Y$_{15}$AuTi$_{15}$MoO$_{56}$ (R$\bar{3}$m) by DFT-r2SCAN -> density 5.19 g/cm³, energy above competing phases 31 meV/atom, cohesive energy 6.91 eV/atom
MgCdTe2 (P3m1) by r²SCAN and r²SCAN+rVV10 (remark: signs depend on the cell's orientation) -> electrons' part of the Pockels coefficient (r33) 2.99 pm/V, electrons' part of the Pockels coefficient (r22) 1.64 pm/V, electrons' part of the Pockels coefficient (r13) -1.35 pm/V, electrons' part of the Pockels coefficient (r51) -1.35 pm/V
NbVSe$_4$ (Pm), in the NbMoSe$_4$ lattice by r²SCAN+D3(BJ) -> net moment 0.33 μB/atom
orthorhombic neodymium cobaltite by r²SCAN+U -> mean electron mass 1.00 m_e
Sr3AlAs3 (Cmce), Se on As's site, site 16g at 0.16 0.2 0.62, in the growth that favours it most by r²SCAN+rVV10 with HSE06 band edges -> formation energy with Fermi level at valence band top (charge +1) -0.34 eV, formation energy with Fermi level at valence band top (charge 0) 1.21 eV
zirconium tritelluride (Cmcm) by r²SCAN+rVV10 -> mean interband ε2 from 800 to 2500 nm 13
fluorite-type strontium chloride (Fm$\bar{3}$m) by vdW-DF2 -> isotropic shear modulus 13.3 GPa, isotropic Young's modulus 35.4 GPa, isotropic Poisson's ratio 0.333, elastic constant C11 68.9 GPa, elastic constant C12 18.7 GPa, elastic constant C13 18.7 GPa; vs measured: shear modulus = 16.1 GPa (fluorite), Poisson's ratio = 0.327 (fluorite, single crystal, 298 K, isotropic Hill average from single-crystal elastic constants, Brillouin scattering), C11 = 70.2 GPa, C12 = 16 GPa (fluorite, single crystal, 300 K, ultrasonic)
Ba$_6$Fe$_8$S$_{15}$(100) surface (I4/m), S-terminated, with a half-occupied layer of Ba, 2 S and 2 Fe beneath by DFT-r2SCAN -> moment within spheres of topmost atoms (Fe) 3.31 μB